Nb3P6TeO24 (space group R3) was studied in r2SCAN (remark: has imaginary modes), where its most imaginary phonon frequency equals -227 cm-1.

orthorhombic La$_4$SbTeS$_2$ (space group #74) was studied in r2SCAN+rVV10, where its band centre from the Fermi level (filled shells, Sb 5p) equals -2.31 eV, its electrons per atom (filled shells, Te 5s) equals 1.6, its band centre from the Fermi level (filled shells, Te 5s) equals -11.97 eV, its electrons per atom (filled shells, Te 5p) equals 4.4, its band centre from the Fermi level (filled shells, Te 5p) equals -3.68 eV and its electrons per atom (filled shells, S 3p) equals 4.5.

Within r2SCAN, monoclinic Au$_3$Ga$_2$Bi$_2$ (space group #12) is found to have a states at the Fermi level per eV per atom of its element (Au 5d) of 0.063, a states at the Fermi level per eV per atom of its element (Ga 4s) of 0.069, a states at the Fermi level per eV per atom of its element (Ga 4p) of 0.22, a states at the Fermi level per eV per atom of its element (Bi 6s) of 0.017 and a states at the Fermi level per eV per atom of its element (Bi 6p) of 0.37.

Within r2SCAN, the (10-11) facet of β-V$_2$N is found to have a work function of 3.38 eV.

Within HSE06, sodalite-type Ca$_4$Al$_6$O$_{13}$ is found to have a calculated least direct gap of 5.58 eV.

trigonal La$_2$AgAu$_6$ (space group #164) was studied in r2SCAN, where its states at the Fermi level per eV per atom of its element (La 5d) equals 0.84, its states at the Fermi level per eV per atom of its element (La 4f) equals 0.095, its states at the Fermi level per eV per atom of its element (Ag 4d) equals 0.052 and its states at the Fermi level per eV per atom of its element (Au 5d) equals 0.057.

Pt(100) [Fm-3m] on NiSb(0001) [P6$_3$/mmc], fit 3 was studied in r2SCAN+rVV10, where its shortest distance across equals 2.33 Å and its contact potential equals 1.27 eV.

P-type conduction in orthorhombic Bi$_4$O$_4$Se$_3$ (space group #38) was studied in r2SCAN with spin–orbit coupling (remark: The undoped crystal's own electrons and holes change the coefficient by 10 μV/K or more up to 10¹⁹ per cm³ at 600 K and up to 10¹⁹ at 900 K, and the second set's often at heavier doping and lower temperature too. Those values hang on the gap, and on giving electrons and holes the same relaxation time. r2SCAN usually makes a gap too narrow. HSE06 gives these bands a gap of 0.71 eV), where its Seebeck coefficient at 600 K (doping 1e+18 per cm³) equals 231 μV/K, its Seebeck coefficient at 600 K (doping 1e+19 per cm³) equals 356 μV/K, its Seebeck coefficient at 600 K (doping 1e+20 per cm³) equals 182 μV/K and its Seebeck coefficient at 600 K (doping 1e+21 per cm³) equals 27 μV/K.

orthorhombic Mg$_2$ZnO$_3$ (space group #36) was studied in ensemble Monte Carlo (on r2SCAN's valleys corrected by HSE06), where its fall of the electrons' velocity between the field of its maximum and twice that field equals 31 %, its maximum drift velocity of electrons equals 2.44 10⁷ cm/s, its field at which electrons reach 90% of their maximum velocity equals 410 kV/cm, its electron mobility along the field by Monte Carlo equals 310 cm²/(V s), its field at the electrons' peak velocity equals 540 kV/cm and its mean energy of electrons at 300 kV/cm equals 0.112 eV.

Ra$_{Cs}$ in orthorhombic CsBF$_4$ (space group #62) (1/4 substitution) was studied in PBEsol (remark: doubtful: the cell isn't fully relaxed), where its net spin moment of the cell equals 0.500 μB and its largest spin moment on one atom equals 0.045 μB.

Within PBEsol, tetragonal K$_2$CdGeO$_4$ (space group #82) is found to have a volume of 16.5 Å³/atom.

rhombohedral CrIrF$_6$ (space group #148) was studied in r2SCAN+U and HSE06, where its electronic permittivity equals 3.02, its ionic permittivity equals 1.93, its refractive index equals 1.74, its birefringence equals 0.045, its reflectance below the gap equals 0.072 and its electronic polarisability equals 9.07 Å³ per formula unit.

Within r2SCAN, cubic Sc$_2$Co$_{21}$B$_6$ (space group #225) is found to have a shear modulus of 85 GPa.

Within r2SCAN+U, Ca2MnGaO5 (space group Pnma) (at 300 K) is found to have a frequency below which heat is carried (50%) of 74 cm-1 and a frequency below which heat is carried (90%) of 290 cm-1.

tetragonal Mn$_3$Al$_4$ (space group #139) was studied in r2SCAN, where its volume equals 14.4 Å³/atom.

Within r2SCAN, monoclinic Mn$_3$P$_2$ (space group #12) is found to have a resistivity times mean free path along worst axis of 36.8 ×10⁻¹⁶ Ω m².

Within r2SCAN+rVV10 with HSE06 band edges, the BaCu$_2$Se$_2$(001) [Pnma]/Al$_2$O$_3$(11-23) [R-3c] heterojunction, fit 2 is found to have a valence offset (film less substrate) of 3.21 eV and a conduction offset (film less substrate) of -3.30 eV.

orthorhombic Nb$_{15}$W (space group #65) was studied in r2SCAN, where its resistivity times mean free path along worst axis equals 6.53 ×10⁻¹⁶ Ω m².

LaBiCu2O2S2 (space group P4mm) was studied in r2SCAN, where its mean Bader charge (La) equals 2.03 e, its mean Bader charge (Bi) equals 1.86 e, its mean Bader charge (Cu) equals 0.45 e, its mean Bader charge (O) equals -1.29 e and its mean Bader charge (S) equals -1.10 e.

The (100) facet of orthorhombic Zn$_2$TaN$_3$ (space group #36) (14.6 Å slab) was studied in HSE06, where its mean distance to the nearest neighbour equals 1.941 Å, its distance between the film's outermost nuclei equals 12.92 Å and its shortest distance between two atoms equals 1.877 Å.

Within r2SCAN, cubic Ce$_6$Mg$_{23}$Sb (space group #225) is found to have a density of 3.23 g/cm³.

cubic CaH$_2$ (space group #225) (biaxially strained by +1% in the (001) plane) was studied in r2SCAN0, where its calculated smallest direct gap equals 5.234 eV, its energy relative to the unstrained cell equals 0.719 meV/atom and its mean in-plane stress, positive in tension equals 1.114 GPa.

The (11-20) facet of hexagonal KCuTe (space group #194) (8.8 Å slab) was studied in r2SCAN, where its calculated band gap equals 2.00 eV.

Within r2SCAN, trigonal Sr$_2$Al$_7$ (space group #164) is found to have a reflectance (450 nm) of 66 %, a reflectance (550 nm) of 67 %, a reflectance (633 nm) of 67 % and a reflectance (650 nm) of 67 %.